Calculated properties

formula, space group, method, remark, result
ThCu2P2, P-3m1, hybrid DFT (HSE06), -, total magnetization 0.00 μB per formula unit
ErAl2, P6/mmm, PBEsol+SOC, other calculations of this phase find no net moment, total spin moment 2.34 μB per formula unit
Nb49Ge23, Pm, DFT (r2SCAN), -, total magnetic moment per formula unit 0.00 μB
MnSnGeO5, P-1, r2SCAN+U, -, magnetic moment 0.00 μB/formula unit
Ni2GeP, Pbca, DFT (r2SCAN), -, magnetic moment 0.00 μB per formula unit
tetragonal MoNa3O4, #121, DFT (PBEsol), another spin order may be lower, total magnetization 1.00 μB per formula unit
tetragonal AlFeMn, #129, DFT (PBEsol), other calculations of this phase find no net moment, total magnetization 1.75 μB per formula unit
cubic Pd7Yb4Ge6, #229, DFT (r2SCAN), the magnetic order is undecided, magnetic moment per formula unit 0.92 μB
cubic Be4FeCr, #216, DFT (r2SCAN), -, magnetic moment per formula unit 0.00 μB
V4Nb2MoWTe16, Amm2, optB88-vdW, another spin order may be lower, magnetic moment 3.76 μB/formula unit
B2 PdAl, Pm-3m, DFT (r2SCAN), -, magnetic moment 0.00 μB/formula unit
HfZrGeBr2, P3m1, r2SCAN+rVV10, -, magnetic moment per formula unit 0.00 μB
monoclinic Hg5CsCl11, #12, r2SCAN+rVV10, -, magnetic moment 0.00 μB per formula unit
tetragonal W3CuY4Ra8O24, #139, r2SCAN+U+rVV10, -, total magnetization 0.00 μB per formula unit
monoclinic PtIrP3S, #4, DFT (r2SCAN), -, magnetic moment 0.00 μB/formula unit
Ac4SiP2Se, P4/mmm, r2SCAN+rVV10, -, total magnetic moment per formula unit 0.00 μB
rhombohedral Cu4LaSr2, #166, DFT (PBE), -, total magnetic moment per formula unit 0.00 μB
orthorhombic FeLiS2, #33, DFT (r2SCAN), -, net magnetic moment 0.00 μB/formula unit
monoclinic Yb3K6P5S20, #15, PBE+D3, -, net magnetic moment 3.00 μB/formula unit
triclinic Al8Mg3Si3P14, #1, DFT (PBEsol), -, magnetic moment 0.00 μB per formula unit
monoclinic Co2SiWO7, #8, DFT (PBE), another spin order may be lower, total spin moment per formula unit 6.00 μB
RuBi2FeO6, R3, DFT (r2SCAN), another spin order may be lower, magnetic moment 4.87 μB per formula unit
hexagonal AuMn4C2As, #187, HSE12s, other calculations of this phase find no net moment, total magnetic moment 13.50 μB/formula unit
tetragonal Fe4CaB4, #86, DFT (r2SCAN), -, total magnetization 0.00 μB per formula unit